{"compound": "orthorhombic Ga₆Co₂Sr₃", "space_group": "Immm", "method": "PBE", "cell volume V [Å³]": 491.5, "number of formula units Z": 2}
{"compound": "cubic Fe₂CuSe₄", "space_group": "Fd-3m", "method": "LDA", "cell volume V [Å³]": 929.7, "number of atoms in the cell": 56}
{"compound": "MgZnGeSb2", "space_group": "P-6m2", "method": "r2SCAN", "volume of the unit cell [Å³]": 264.2, "number of formula units Z": 2, "volume per atom [Å³]": 26.42}
{"compound": "Nb2O3", "space_group": "P-1", "method": "r2SCAN", "volume of the unit cell [Å³]": 230.2, "number of atoms in the cell": 20}
{"compound": "orthorhombic SnAuCu", "space_group": "Pnma", "method": "r2SCAN", "cell volume V (12 atoms) [Å³]": 221.0}
{"compound": "CdV2O6", "space_group": "C2/m", "method": "r2SCAN", "unit cell volume (18 atoms) [Å³]": 245.2, "volume per atom [Å³]": 13.62}
{"compound": "monoclinic SnSiS₂Se₂", "space_group": "Pm", "method": "PBE+D3(BJ)", "unit-cell volume [Å³]": 130.3, "number of formula units Z": 1}
{"compound": "B20 PtAl", "space_group": "P213", "method": "HSE06", "cell volume [Å³]": 115.6, "number of formula units Z": 4}
{"compound": "monoclinic SnKF₃", "space_group": "P2₁/m", "method": "r2SCAN", "cell volume V (10 atoms) [Å³]": 197.0}
{"compound": "rhombohedral La₄KSiTe₄", "space_group": "R-3m", "method": "r2SCAN", "cell volume (hexagonal axes) [Å³]": 1064, "number of atoms in the cell": 30, "volume per atom [Å³]": 35.46}
{"compound": "monoclinic BiSb₃SSe₅", "space_group": "Cm", "method": "PBE+D3(BJ)", "conventional cell volume (Z = 2) [Å³]": 526.1}
{"compound": "orthorhombic MnZnO₂", "space_group": "Pna2₁", "method": "r2SCAN", "unit-cell volume (Z = 4) [Å³]": 198.4, "volume per atom [Å³]": 12.40}
{"compound": "monoclinic CdSiO₃", "space_group": "P2₁/c", "method": "LDA", "volume of the conventional unit cell [Å³]": 735.0, "number of atoms in the cell": 60}
{"compound": "LaAgBi22Al8O48", "space_group": "Pm", "method": "r2SCANh", "volume of the unit cell (Z = 1) [Å³]": 1206}
{"compound": "Ga2Sb3N4As", "space_group": "Imm2", "method": "r2SCAN", "volume of the conventional unit cell (Z = 2) [Å³]": 352.6}
{"compound": "tetragonal SnAl₈", "space_group": "I4/mmm", "method": "PET-MAD-S 1.6 (machine-learned potential)", "unit-cell volume [Å³]": 308.4, "number of atoms in the cell": 18}